* HfWN2 (P-6): GGA-PBEsol unit cell volume (12 atoms) 136.1 Å³
* orthorhombic IrNiMnScY (Pnma, No. 62): r2SCAN meta-GGA unit cell volume (Z = 4) 362.2 Å³, volume per atom 18.11 Å³
* Cs2CuAgO2 (Fmmm): GGA-PBEsol unit cell volume 1197 Å³, number of formula units Z 8
* alpha-Nb<sub>2</sub>C (Pnma, No. 62): HSEsol unit cell volume 163.6 Å³, number of atoms in the cell 12
* orthorhombic Al<sub>8</sub>Co<sub>2</sub>TaTi (Imm2, No. 44): PET-OMat-S (machine-learned potential) unit cell volume (Z = 2) 350.5 Å³
* monoclinic Al<sub>3</sub>Ag<sub>7</sub> (C2/m, No. 12): r2SCAN meta-GGA unit cell volume (Z = 2) 330.6 Å³
* In3AsSe3 (R3m): r2SCAN meta-GGA unit cell volume (hexagonal axes, 21 atoms) 612.6 Å³
* cubic PtPd<sub>6</sub>Li (Fm-3m, No. 225): r2SCAN meta-GGA unit cell volume (Z = 4) 467.2 Å³, volume per atom 14.60 Å³